r²SCAN+rVV10 predicts that WCuCsS$_4$ (space group I-4) has a cell volume (14 atoms) of 366.2 Å³ and a volume per atom of 26.16 Å³. PET-OMat-S+D3(BJ) (machine-learned potential) gives C$_6$H$_6$IN (space group P2$_1$/m) a conventional cell volume (28 atoms) of 331.8 Å³. DFT-PBEsol predicts that ordered RbTa$_{0.5}$Nb$_{0.5}$O$_{3}$ (space group P4/mmm) has a volume of the unit cell (10 atoms) of 130.6 Å³. DFT-PBEsol gives In$_2$PdLa (space group Cmmm) a cell volume of 385.5 Å³ and a number of atoms in the cell of 16.